Simulation summary

NaNiPS₄ (I4/mcm, #140) was studied in r²SCAN with spin–orbit coupling, where its spin-splitting energy ΔE (VB) equals 0.00 meV, its linear-in-k valence-band spin-splitting parameter equals 0.00 eV Å, its spin splitting of the conduction band equals 0.00 meV and its conduction band spin splitting parameter αc equals 0.00 eV Å.